* Mg4Se3S in Pm-3m, No. 221, n-type conduction: HSE06 + SOC Seebeck coefficient at 900 K and a carrier concentration of 1e+18 cm⁻³ -534 μV/K, Seebeck coefficient at 900 K and a carrier concentration of 1e+19 cm⁻³ -341 μV/K, Seebeck coefficient at 900 K and a carrier concentration of 1e+20 cm⁻³ -178 μV/K
* TlPbGeO3F in P-6m2, No. 187: SevenNet-l3i5 (machine-learned potential) lowest zone-center optical phonon frequency (negative if imaginary) -162.0 cm^-1
* CaLa3In2 in P4/mmm, No. 123: PBEsol rigidity modulus 20 GPa, elastic modulus (E) 51 GPa
* MnCo2Ni8 in C2/m: r2SCAN rigidity modulus 101 GPa, elastic modulus (E) 260 GPa, lateral contraction ratio ν 0.29, crystallographic density D_x 8.97 g/cm³, bulk modulus of elasticity 206 GPa, universal elastic anisotropy (A_U) 1.2
* Ba2NdNbO6 in Fm-3m, No. 225: r2SCAN (remark: has imaginary modes; without LO-TO splitting) ω_max(Γ) 814 cm^-1
* Cs2GeI2Br2 in I4/mmm: r2SCAN+rVV10 density of states effective mass for electrons 0.80 m₀, effective density of states in the conduction band at room temperature 1.8e+19 cm⁻³, energy separation to the next conduction band 0.00 eV, hole eff. mass 0.22 m₀, m_dh* 0.71 m₀, effective valence band density of states (300 K) 1.5e+19 cm⁻³
* NiCr3P6Te2O24 in P1, No. 1: r2SCAN+U shifted to the HSE06 gap static refractive index n(0) 1.90, optical dielectric constant 3.60, n(589 nm) 1.97, static electronic birefringence 0.144, 589 nm birefringence 0.177, threshold energy for direct absorption of 1 per micrometer 2.77 eV
* Sn2O(CO3) in P212121, No. 19: r2SCAN average Bader charge of Sn 1.44 e, average Bader charge of C 2.34 e, average Bader charge of O -1.31 e
* Hf3SiO8 in I-42m, No. 121, O self-interstitial (O_{i}): r2SCAN with HSE06 band edges zero-phonon line for electron capture in charge state +1 5.22 eV, lattice reorganization energy λ (e⁻ capture, initial q = +1) 1.31 eV, mean phonon energy E_ph for capture of an electron by the +1 charge state 85 meV, lower bound on the HR factor for electron capture at charge +1 15.4, classical energy barrier to non-radiative electron capture by the defect in charge state +1 2.94 eV, peak photon energy emitted if electron capture by the +1 charge state is radiative 3.92 eV
* SrCaZnAs2 in Cmc21, No. 36, hole carriers: r2SCAN + SOC (remark: The undoped crystal's own electrons and holes change the coefficient by 10 μV/K or more up to 10¹⁸ per cm³ at 900 K, and the second set's often at heavier doping and lower temperature too. Those values hang on the gap, and on giving electrons and holes the same relaxation time. r2SCAN usually makes a gap too narrow. HSE06 gives these bands a gap of 1.24 eV) peak relaxation-time-normalized power factor at room temperature 4.5 ×10¹⁰ W/(m K² s), peak relaxation-time-normalized power factor at 600 K 15 ×10¹⁰ W/(m K² s), peak relaxation-time-normalized power factor at 900 K 28 ×10¹⁰ W/(m K² s)
* Hf3ZrRh4 in R-3m, No. 166: r2SCAN shortest Hf–Rh distance 2.65 Å, shortest Zr–Rh distance 2.90 Å
* C13H24ClNO in P-1, No. 2: r2SCAN+rVV10 occupation n_2p per N atom 2.9, N 2p-band center vs. VBM (occupied states) -6.31 eV, occupation n_3p per Cl atom 5.7, Cl 3p-band center vs. VBM (occupied states) -0.13 eV
* SrZnOTe in P63mc, No. 186, n-type conduction: HSE06 + SOC Seebeck coefficient at 900 K and a carrier concentration of 1e+18 cm⁻³ -490 μV/K, Seebeck coefficient at 900 K and a carrier concentration of 1e+19 cm⁻³ -302 μV/K, Seebeck coefficient at 900 K and a carrier concentration of 1e+20 cm⁻³ -186 μV/K
* Ibam Ba2ZnBi2(011) on Fm-3m K2S(110): r2SCAN+rVV10 with HSE06 band edges valence band offset of Ba2ZnBi2 with respect to K2S 2.85 eV, conduction band offset of Ba2ZnBi2 with respect to K2S -0.47 eV
* Sr3LaAl3TaO12 in Amm2, No. 38: r2SCAN V_zz at the La nucleus -4.15 ×10²¹ V/m², EFG asymmetry parameter η at the La site 0.98, unsigned quadrupole coupling constant (QCC) of La 20.7 MHz, frequency of the uppermost La NQR line 3.97 MHz, V_zz at the Ta nucleus 4.46 ×10²¹ V/m², EFG asymmetry parameter η at the Ta site 0.67
* LaRhCu4 in Cmmm, No. 65: r2SCAN elastic stiffness C11 184 GPa, elastic stiffness C12 105 GPa, elastic stiffness C13 81.9 GPa, elastic stiffness C22 187 GPa, elastic stiffness C23 90.1 GPa, elastic stiffness C33 234 GPa
* TiV5W6 in Immm, (001) surface, 13.0 Å film: r2SCAN work function Φ 4.93 eV
* W3B2 in P4/mbm, No. 127: r2SCAN rigidity modulus 195 GPa, elastic modulus (E) 493 GPa, lateral contraction ratio ν 0.27, crystallographic density D_x 16.6 g/cm³, bulk modulus of elasticity 350 GPa, universal elastic anisotropy (A_U) 0.12
* CaAu4Al8Si in P4mm, No. 99, neutral Au monovacancy (V_{Au}) (site 1 of 4), 28-atom supercell: r2SCAN average outward displacement of the defect's nearest neighbors -0.134 Å, largest displacement magnitude among host-lattice atoms 0.142 Å
* Sr2FePtO6 in C2/m, No. 12: r2SCAN+U magnetic moment on the platinum atom 0.31 Bohr magnetons
* CsNa2Pb2Br7 in I4/mmm, No. 139: r2SCAN + SOC r²SCAN bandgap including SOC 1.37 eV
* Sc2MgPd4Al (100) in P4/mmm, No. 123, terminated by ScPd2Al over ScMgPd2 and, on the other side, terminated by ScMgPd2 over ScPd2Al: r2SCAN average surface energy of the two slab faces 1.31 J/m², isotropic part of the mean tensile surface stress 1.7 N/m
* Nb5N6 in P63/mcm, No. 193: r2SCAN superconducting Tc (mu* = 0.10) 27 K, superconducting Tc (mu* = 0.16) 19 K
* Rb2CaP2O6 in R-3m, No. 166: r2SCAN enthalpy of formation -2.65 eV/atom
* TlHgAuTe2 in P2/c, No. 13: r2SCAN+rVV10 ħω_p 0.51 eV, root-mean-square Fermi velocity 3.24 ×10⁵ m/s, ρ·λ 714 ×10⁻¹⁶ Ω m², lowest plasma frequency ω_p 0.49 eV, maximum plasma energy ħω_p 0.54 eV, resistivity × MFP along the best axis 661 ×10⁻¹⁶ Ω m²
* hexagonal ScRuSi: r2SCAN percent expansion of the a axis for 1% volume expansion 0.28, relative change in cell parameter c (%) for a relative volume change of 1% 0.45
* Cu2AlSnSe4 in I-42m, No. 121: r2SCAN enthalpy of formation -0.49 eV/atom
* K2CePd3S6 in Fmmm: HSE06 calculated E_g (direct) 1.77 eV, calculated SOC-corrected band gap 1.64 eV
* Cd4ZnSe3S2 in C2, No. 5: PET-OMat-S (machine-learned potential) enthalpy of formation -0.65 eV/atom
* La2ScRh4Sb3 in P-4m2, No. 115: r2SCAN elastic stiffness C11 159 GPa, elastic stiffness C12 72.4 GPa, elastic stiffness C13 113 GPa, elastic stiffness C33 154 GPa, elastic stiffness C44 26.0 GPa, elastic stiffness C66 36.1 GPa
* Nb2Co in P-3m1, No. 164, -3% equibiaxial strain in (0001): PBEsol out-of-plane strain ε_⊥ for the (0001) orientation 3.456 %
* MgPaPuO6 in P-31c, No. 163: r2SCAN magnetic moment on the plutonium atom 2.72 Bohr magnetons